DFT results

When Ti5NbBi2 in P-4m2 is calculated with r2SCAN, the mean Ti Bader volume is 14.2 Å³, the mean Nb Bader volume is 21.8 Å³ and the mean Bi Bader volume is 29.0 Å³.
When Er5Co2Te2 in Cmcm is calculated with r2SCAN, the mean Er Bader volume is 19.3 Å³, the mean Co Bader volume is 22.1 Å³ and the mean Te Bader volume is 37.7 Å³.
We ran r2SCAN on CaZrO3 in R3c and found that its mean Ca Bader volume is 12.1 Å³, its mean Zr Bader volume is 10.2 Å³ and its mean O Bader volume is 14.7 Å³.
When Sr12P5N2 in C2/m is calculated with r2SCAN+rVV10, the mean Sr Bader volume is 24.6 Å³, the mean P Bader volume is 48.8 Å³ and the mean N Bader volume is 23.1 Å³.
We ran r2SCAN on ScPd3Ga2 in P6_3/mmc and found that its mean Sc Bader volume is 10.8 Å³, its mean Pd Bader volume is 18.8 Å³ and its mean Ga Bader volume is 14.1 Å³.
When Ho6Ni2Ga in Immm is calculated with r2SCAN, the mean Ho Bader volume is 21.9 Å³, the mean Ni Bader volume is 23.9 Å³ and the mean Ga Bader volume is 34.8 Å³.
We ran r2SCAN on Zr6AgZn5 in Immm and found that its mean Zr Bader volume is 16.9 Å³, its mean Ag Bader volume is 22.5 Å³ and its mean Zn Bader volume is 20.0 Å³.
We ran r2SCAN on TaNi4Zn5 in P4/mmm and found that its mean Ta Bader volume is 16.3 Å³, its mean Ni Bader volume is 12.1 Å³ and its mean Zn Bader volume is 11.8 Å³.